- copper magnesium oxide CuMg5O6 in No. 5, temperature: 300: HSE06 (remark: without scattering by spins) mean lattice thermal conductivity with one isotope of each element at 300 K by the Boltzmann equation in HSE06 18.36 W/(m K)